Calculated properties

Formula & Space group & Theory & γ [mJ/(mol K²)] \\
\hline
InSnTe$_{2}$ & R-3m, #166 & PBEsol with the coupling to phonons & 8.06 \\
Th2SeI2 & R-3m & PBEsol with the coupling to phonons & 7.81 \\